r²SCAN+U+rVV10 run on (121) CuCrO4 surface (space group P-1) finished: surface formation energy = 0.53 J m-2
r²SCAN run on (11-20) Zn4InGaO7 surface (space group P63/mmc), Zn4InGaO7 termination above Zn4InGaO7 finished: surface formation energy = 1.18 J m-2
r²SCAN run on (113) YNb2O5N surface (space group P1) (remark: may be polar) finished: surface formation energy = 1.30 J m-2
r²SCAN run on (111) Fe5Pt surface (space group Cmmm) finished: surface formation energy = 2.40 J m-2
mBEEF run on CsAgCl2 (space group P4/nmm), (001) surface, 9.7 Å film (remark: doubtful: it includes the strain energy of another functional's geometry) finished: surface formation energy = 0.12 J m-2
r²SCAN run on (201) Ca2IrO4 surface (space group Cmmm), O termination above Ca2IrO2 finished: surface formation energy = 0.82 J m-2
r²SCAN+U run on (131) Mg5NiO6 surface (space group C2/m), Mg5NiO6 termination above Mg5NiO6 finished: surface formation energy = 1.10 J m-2
r²SCAN+rVV10 run on Te2Se (space group P63mc), (11-20) surface finished: surface formation energy = 0.29 J m-2
r²SCAN run on (110) Cu6MgO8 surface (space group Fm-3m) finished: surface formation energy = 0.98 J m-2
SevenNet-l3i5 (machine-learned potential) run on (100) NaFe2Sb2 surface (space group I4/mmm), 5.2 Å thick finished: surface formation energy = 0.71 J m-2
r²SCAN+rVV10 run on CaHf3S6 (space group C2/m), (001) surface finished: surface formation energy = 0.64 J m-2
GGA-PBEsol run on (010) LaCoN3 surface (space group C2/m), 6.0 Å thick finished: surface formation energy = 0.85 J m-2